First-principles data

Rb3KF4 (Pm-3m) | r²SCAN | energy above the ground-state hull 11 meV atom⁻¹ | E_coh 3.70 eV per atom | mass density 3.57 g cm⁻³
C24H18Cl4N2O8 (P-1) | r2SCAN+rVV10 | energy above the ground-state hull 290 meV atom⁻¹ | E_coh 5.03 eV per atom | mass density 1.75 g cm⁻³